ZnGa4As4S (space group R3m) by r2SCAN -> mean longitudinal polar phonon 35 meV
HoHSe (space group P-6m2) by r2SCAN -> mean longitudinal polar phonon 48 meV